First-principles data

Within PET-MAD-S 1.6 (machine-learned potential), tetragonal CdLi2SiTe4 (#121) is found to have a unit cell volume of 486.2 Å³, a number of formula units Z of 2 and a volume per atom of 30.39 Å³.
Within r2SCAN+D4, 1T-SiTe2 (#164) is found to have a unit cell volume (Z = 1) of 84.30 Å³ and a volume per atom of 28.10 Å³.
Within PET-MAD-S 1.6 (machine-learned potential), rhombohedral ordered Mg0.25Cd0.75Se (#160) is found to have a unit cell volume (hexagonal axes, 24 atoms) of 676.8 Å³ and a volume per atom of 28.20 Å³.
Sc7Ni2Te2 (Imm2) was studied in r2SCAN, where its unit cell volume (22 atoms) equals 473.9 Å³.